formula & space group & functional & result \\
\hline
calcite calcium carbonate & - & revPBE & volume of the conventional unit cell (hexagonal axes, 30 atoms) 393.9 Å³ \\
La2BiAs & P4/mmm & r2SCAN+D4 & cell volume (Z = 1) 132.4 Å³ \\
Li2PdO3 & C2/m & r²SCAN & unit cell volume (24 atoms) 215.8 Å³ \\
Sr2Pt5Cu5 & Pmmm & r²SCAN & volume of the conventional unit cell (12 atoms) 204.2 Å³ \\
Al5N4P & Imm2 & PET-OMat-S (machine-learned potential) & unit cell volume (Z = 2) 242.4 Å³ \\
rhombohedral cesium germanium iodide & - & PBEsol & unit cell volume (hexagonal axes, 15 atoms) 599.5 Å³ \\
Na2Ti2Sb2O & I4/mmm & AM05 & unit cell volume (Z = 2) 280.7 Å³; volume per atom 20.05 Å³ \\
Ga3AlN3As & P3m1 & PET-OMAD-S (machine-learned potential) & conventional cell volume (8 atoms) 108.7 Å³ \\
Pd4SiGe3 & Pm & PET-OMat-S (machine-learned potential) & unit-cell volume (8 atoms) 129.9 Å³ \\
BaCuSn3 & I4mm & SevenNet-0 (machine-learned potential) & unit cell volume 274.9 Å³; number of atoms in the cell 10; volume per atom 27.49 Å³ \\
Y2Ni2Ga & Immm & r²SCAN & cell volume V (Z = 2) 183.5 Å³ \\
NaBiHf2O6 & Pmc21 & r²SCAN & unit-cell volume 260.0 Å³; number of formula units Z 2; volume per atom 13.00 Å³ \\
bismuth-I & - & LDA & unit cell volume (hexagonal axes, 6 atoms) 203.3 Å³; volume per atom 33.89 Å³ \\
Cs2TlInTe2 & Pm & r²SCAN & volume of the unit cell (Z = 2) 549.8 Å³; volume per atom 45.82 Å³ \\
SrCaCuTe3 & Cmcm & r2SCAN+rVV10 & unit cell volume (Z = 4) 715.0 Å³; volume per atom 29.79 Å³ \\
Rb2LiAlF6 & P4/mmm & r²SCAN & unit cell volume (10 atoms) 136.6 Å³ \\